Q: What does r2SCAN give for Al1 B2 Ni5 Zn2 in P4/mbm?
A: The (ρλ)_max (worst transport axis) is 19.2 ×10⁻¹⁶ Ω m².

Task: estimate the r2SCAN result for Cu1 Pt3 in R-3m.
Answer: (ρλ)_max (worst transport axis) 11.9 ×10⁻¹⁶ Ω m²